r2SCAN+rVV10 gives CaAl2Te4 (P4/nbm) (calculated at 600 K) a median mean free path (MFP) of heat-conducting phonons of 8.5 nm, a median vg (heat carriers) of 1.9 km s⁻¹ and a median lifetime of heat-carrying phonons of 4.2 ps.
r2SCAN predicts that MgBe2S3 (Cc) (calculated at 300 K) has a median mean free path (MFP) of heat-conducting phonons of 120 nm, a median vg (heat carriers) of 4.0 km s⁻¹ and a median lifetime of heat-carrying phonons of 25 ps.
r2SCAN+U predicts that AgNiIrF6 (P-31c) (at 300 K) has a median mean free path (MFP) of heat-conducting phonons of 9.0 nm, a median vg (heat carriers) of 1.7 km s⁻¹ and a median lifetime of heat-carrying phonons of 5.7 ps.
r2SCAN+U predicts that rutile-type ferrous fluoride (calculated at 300 K) has a median mean free path (MFP) of heat-conducting phonons of 15 nm, a median vg (heat carriers) of 2.8 km s⁻¹ and a median lifetime of heat-carrying phonons of 5.0 ps.
r2SCAN predicts that BaSc2S4 (Pnma) (calculated at 600 K) has a median mean free path (MFP) of heat-conducting phonons of 14 nm, a median vg (heat carriers) of 2.8 km s⁻¹ and a median lifetime of heat-carrying phonons of 4.7 ps.
r2SCAN gives MoRu3 (P-6m2) (calculated at 600 K) a median mean free path (MFP) of heat-conducting phonons of 12 nm, a median vg (heat carriers) of 2.1 km s⁻¹ and a median lifetime of heat-carrying phonons of 6.0 ps.
r2SCAN predicts that Hf2ZrNi4Bi4 (I-42m) (calculated at 600 K) has a median mean free path (MFP) of heat-conducting phonons of 46 nm, a median vg (heat carriers) of 2.1 km s⁻¹ and a median lifetime of heat-carrying phonons of 21 ps.
r2SCAN predicts that In7GaO12 (C2/c) (calculated at 600 K) has a median mean free path (MFP) of heat-conducting phonons of 41 nm, a median vg (heat carriers) of 3.0 km s⁻¹ and a median lifetime of heat-carrying phonons of 10 ps.
r2SCAN predicts that Mg2ScCr3S8 (R-3m) (calculated at 300 K) has a median mean free path (MFP) of heat-conducting phonons of 150 nm, a median vg (heat carriers) of 3.3 km s⁻¹ and a median lifetime of heat-carrying phonons of 36 ps.
r2SCAN predicts that β-lithium metatitanate (calculated at 300 K) has a median mean free path (MFP) of heat-conducting phonons of 7.9 nm, a median vg (heat carriers) of 5.0 km s⁻¹ and a median lifetime of heat-carrying phonons of 1.5 ps.
r2SCAN predicts that post-perovskite calcium tin oxide (calculated at 600 K) has a median mean free path (MFP) of heat-conducting phonons of 9.7 nm, a median vg (heat carriers) of 3.5 km s⁻¹ and a median lifetime of heat-carrying phonons of 2.5 ps.
r2SCAN+U predicts that MgAl2VO6 (P1) (calculated at 300 K) has a median mean free path (MFP) of heat-conducting phonons of 47 nm, a median vg (heat carriers) of 5.2 km s⁻¹ and a median lifetime of heat-carrying phonons of 7.2 ps.
r2SCAN predicts that Zn2ScSbO6 (R3) (calculated at 300 K) has a median mean free path (MFP) of heat-conducting phonons of 43 nm, a median vg (heat carriers) of 3.4 km s⁻¹ and a median lifetime of heat-carrying phonons of 10 ps.
r2SCAN predicts that half-Heusler TaRuSb (calculated at 600 K) has a median mean free path (MFP) of heat-conducting phonons of 26 nm, a median vg (heat carriers) of 2.5 km s⁻¹ and a median lifetime of heat-carrying phonons of 9.5 ps.
r2SCAN+rVV10 predicts that AuAlSe2 (Ibam) (calculated at 600 K) has a median mean free path (MFP) of heat-conducting phonons of 11 nm, a median vg (heat carriers) of 1.6 km s⁻¹ and a median lifetime of heat-carrying phonons of 10 ps.
r2SCAN+U gives Mn3O2F4 (P42/mnm) (at 300 K) a median mean free path (MFP) of heat-conducting phonons of 19 nm, a median vg (heat carriers) of 3.1 km s⁻¹ and a median lifetime of heat-carrying phonons of 5.5 ps.
r2SCAN+U gives Cd2FeGeO4 (P1) (calculated at 300 K) a median mean free path (MFP) of heat-conducting phonons of 10 nm, a median vg (heat carriers) of 2.2 km s⁻¹ and a median lifetime of heat-carrying phonons of 4.0 ps.
r2SCAN predicts that Sr2Cu2S3 (C2/m) (calculated at 300 K) has a median mean free path (MFP) of heat-conducting phonons of 20 nm, a median vg (heat carriers) of 2.1 km s⁻¹ and a median lifetime of heat-carrying phonons of 8.8 ps.
r2SCAN predicts that CaYO(BO3) (Pnma) (at 600 K) has a median mean free path (MFP) of heat-conducting phonons of 9.0 nm, a median vg (heat carriers) of 3.1 km s⁻¹ and a median lifetime of heat-carrying phonons of 2.4 ps.
r2SCAN+U predicts that NiPtF6 (R-3) (calculated at 300 K) has a median mean free path (MFP) of heat-conducting phonons of 34 nm, a median vg (heat carriers) of 2.8 km s⁻¹ and a median lifetime of heat-carrying phonons of 12 ps.
r2SCAN+U gives orthorhombic bismuth chromite (calculated at 300 K) a median mean free path (MFP) of heat-conducting phonons of 1.7 nm, a median vg (heat carriers) of 2.2 km s⁻¹ and a median lifetime of heat-carrying phonons of 1.2 ps.
r2SCAN+rVV10 predicts that Ba2CaP2 (P21/c) (calculated at 600 K) has a median mean free path (MFP) of heat-conducting phonons of 8.4 nm, a median vg (heat carriers) of 1.7 km s⁻¹ and a median lifetime of heat-carrying phonons of 4.7 ps.
r2SCAN+U predicts that CaVF4 (C2/c) (calculated at 300 K) has a median mean free path (MFP) of heat-conducting phonons of 8.9 nm, a median vg (heat carriers) of 3.1 km s⁻¹ and a median lifetime of heat-carrying phonons of 2.9 ps.
r2SCAN+rVV10 predicts that K2SnAs2S6 (P-3) (calculated at 600 K) has a median mean free path (MFP) of heat-conducting phonons of 6.6 nm, a median vg (heat carriers) of 2.1 km s⁻¹ and a median lifetime of heat-carrying phonons of 2.8 ps.
r2SCAN predicts that RuTa2O7F (Cmmm) (at 600 K) has a median mean free path (MFP) of heat-conducting phonons of 11 nm, a median vg (heat carriers) of 3.7 km s⁻¹ and a median lifetime of heat-carrying phonons of 2.2 ps.
r2SCAN predicts that CuInAl4S8 (R3m) (calculated at 300 K) has a median mean free path (MFP) of heat-conducting phonons of 92 nm, a median vg (heat carriers) of 3.3 km s⁻¹ and a median lifetime of heat-carrying phonons of 21 ps.
r2SCAN gives Zn3BeSe4 (I-42m) (calculated at 300 K) a median mean free path (MFP) of heat-conducting phonons of 170 nm, a median vg (heat carriers) of 2.3 km s⁻¹ and a median lifetime of heat-carrying phonons of 58 ps.
r2SCAN+U predicts that Sr2MnGaO5 (Ima2) (calculated at 300 K) has a median mean free path (MFP) of heat-conducting phonons of 27 nm, a median vg (heat carriers) of 3.2 km s⁻¹ and a median lifetime of heat-carrying phonons of 9.1 ps.
r2SCAN gives strontium tellurite (P21/c) (calculated at 600 K) a median mean free path (MFP) of heat-conducting phonons of 8.3 nm, a median vg (heat carriers) of 2.2 km s⁻¹ and a median lifetime of heat-carrying phonons of 3.5 ps.
r2SCAN gives silver lanthanum double molybdate (I-4) (calculated at 300 K) a median mean free path (MFP) of heat-conducting phonons of 9.1 nm, a median vg (heat carriers) of 2.0 km s⁻¹ and a median lifetime of heat-carrying phonons of 4.2 ps.
r2SCAN gives Al6C3N2 (R-3m) (calculated at 300 K) a median mean free path (MFP) of heat-conducting phonons of 47 nm, a median vg (heat carriers) of 5.2 km s⁻¹ and a median lifetime of heat-carrying phonons of 9.5 ps.
r2SCAN predicts that MgIn2HfO6 (R3) (at 600 K) has a median mean free path (MFP) of heat-conducting phonons of 38 nm, a median vg (heat carriers) of 3.1 km s⁻¹ and a median lifetime of heat-carrying phonons of 9.6 ps.